{"formula": "BaSr2In2", "sg": "P4/mbm", "xc": "DFT (r2SCAN)", "quadrupole coupling size (Sr) [MHz]": 38.4, "highest NQR line (Sr) [MHz]": 6.37, "field gradient Vzz (In) [×10²¹ V/m²]": 9.74, "field gradient's asymmetry (In)": 0.77, "quadrupole coupling size (In) [MHz]": 182, "highest NQR line (In) [MHz]": 28.8}
{"formula": "a-Al-Ta-Hf-O (cation ratio Al:Ta:Hf = 37:35:28)", "xc": "r²SCAN+rVV10", "remark": "a learned potential made the glass", "density [g/cm³]": 6.88}